At the r²SCAN+rVV10 level, the P63/mmc GaS (0001)/C2/c LuNbO4 (22-1) interface shows an ideal work of separation of 0.29 J m-2, a shortest distance across the interface of 2.35 Å and an interface dipole potential step ΔV of 0.30 eV.
At the r²SCAN+rVV10 level, Pm-3m LaPb3(100) on I4/mmm Ba2HfS4(001) (remark: this method failed a lab check: work of separation) shows an ideal work of separation of 1.11 J m-2.
At the r²SCAN+rVV10 level, the P3121 GeO2 (10-11)/R-3m BaTiF6 (01-12) interface shows an ideal work of separation of 0.43 J m-2, a shortest distance across the interface of 1.81 Å and an interface dipole potential step ΔV of 0.76 eV.
According to r²SCAN+rVV10, I41/a ZrGeO4(112) on Fm-3m Rb2TeCl6(111), fit 2 has an ideal work of separation of 0.421 J m-2, a shortest distance across the interface of 2.75 Å and an interface dipole potential step ΔV of 1.19 eV.
At the r²SCAN+rVV10 level, Pm-3m Ca3SnO(110) on Fm-3m PbTe(100) shows an ideal work of separation of 0.889 J m-2, a shortest distance across the interface of 3.01 Å and an interface dipole potential step ΔV of -1.45 eV.
At the r²SCAN+rVV10 level, the C2/c SrGa4O7 (110)/I4/mmm BaO2 (001) interface shows an ideal work of separation of 1.09 J m-2, a shortest distance across the interface of 1.89 Å and an interface dipole potential step ΔV of 1.02 eV.
At the r²SCAN+rVV10 level, the Fm-3m Cu (110)/Cmcm VB (010) interface, fit 3 shows an ideal work of separation of 4.12 J m-2, a shortest distance across the interface of 2.14 Å and an interfacial contact potential of 0.609 eV.
According to r²SCAN+rVV10, the Fd-3m MgRh2O4 (110)/P-4m2 InGaAs2 (100) [zincblende (110)] interface has an ideal work of separation of 2.06 J m-2, a shortest distance across the interface of 1.93 Å and an interface dipole potential step ΔV of -0.03 eV.